Simulation summary

| Crystal | Symmetry | Method | Result |
|---|---|---|---|
| Al3PAs2 | I-4m2 | LAK | conventional cell volume (12 atoms) 270.8 Å³ |
| Al3NAs2 | I-4m2, #119 | r²SCAN | conventional cell volume (12 atoms) 212.6 Å³; volume per atom 17.71 Å³ |